Computed values

With SevenNet-0 (machine-learned potential), we obtain for LaYMg4Cd2 (P4/mmm) an elastic Debye temperature θ_D of 174.9 K. Calculations on the Sc2O3 (100)/cubic GeTe (100) interface with r2SCAN+rVV10 with HSE06 band edges yield an E_v(film) - E_v(substrate) of -3.88 eV and an E_c(film) - E_c(substrate) of 1.53 eV. Calculations on TbTmGeCl2 (P3m1) with r2SCAN+rVV10 (remark: 4f levels left out) yield a calculated direct gap E_g^dir of 0.65 eV. Calculations on Ta2Sr2O7 (No. 36) with DFT (r2SCAN) yield a stiffness coefficient c44 of 44.1 GPa, a stiffness coefficient c55 of 106 GPa and a stiffness coefficient c66 of 71.0 GPa.